Simulation summary

Crystal, Symmetry, System, Method, Remark, Result
CoPt3(100) slab, I4/mmm, slab thickness = 5.7 Å, r²SCAN+rVV10, doubtful: it includes the strain energy of another functional's geometry, surface energy 2.43 J m⁻²
Fe2WAl, P4/mmm, -, r²SCAN, -, Neel temperature 577 K; mean-field transition temperature TMF 958 K; Curie-Weiss temperature θCW -883 K; energy width of the spin-wave spectrum 410 meV; maximum magnon velocity v_max 89 km s⁻¹
V2CrPd6, Fmmm, -, r²SCAN, -, maximum integrated spin magnetization within an atomic sphere 3.05 Bohr magnetons
MgAs2O6, P6_3/mcm, -, r²SCAN shifted to the HSE06 gap, -, direct optical absorption onset E_onset at 1 μm⁻¹ 5.56 eV; theoretical absorption onset relative to the band gap 0.42 eV; direct optical absorption onset E_onset at 10 μm⁻¹ 6.28 eV; direct absorption coefficient at 589 nm 0.00 per μm; photovoltaic efficiency limit of a 0.5 μm film from direct optical transitions 0.0 %
BiAuOS, C2/m, -, r²SCAN+SOC, "The undoped crystal's own electrons and holes change the coefficient by 10 μV/K or more up to 10²⁰ per cm³ at 300 K, up to 10²⁰ at 600 K and up to 10²⁰ at 900 K, and the second set's often at heavier doping and lower temperature too. Those values hang on the overlap, and on giving electrons and holes the same relaxation time. r2SCAN can close a real gap. HSE06 gives these bands a gap of 0.03 eV", undoped electrical conductivity over relaxation time along the third principal axis at 300 K 3.2 ×10¹⁸ per Ω m s; undoped electrical conductivity over relaxation time along the third principal axis at 600 K 3.9 ×10¹⁸ per Ω m s; undoped electrical conductivity over relaxation time along the third principal axis at 900 K 4.8 ×10¹⁸ per Ω m s
amorphous Sb21Ge12Se50Te17, -, -, r²SCAN+rVV10, a learned potential made the glass, ρ 5.031 g/cc; modulus of elasticity in tension 19.086 GPa; average coordination number 2.533; mean bond length ⟨d⟩ 2.580 Å; ΔE_form -0.135 eV/atom
wurtzite GaN, P63mc, F on N's site, r²SCAN with HSE06 band edges, further charges may be stable, transition level (+2/0) above Ev 2.65 eV; transition level (+2/0) below Ec 0.54 eV
AgPdTeO6, P-31c, -, r²SCAN, "has imaginary modes; may be too low, without LO-TO splitting", highest phonon frequency ω_max 651 cm^-1